First-principles data

Calculations on the (010) face of Sc4ZrO (C2/c) with r²SCAN+rVV10 yield a surface energy of 1.63 J/m².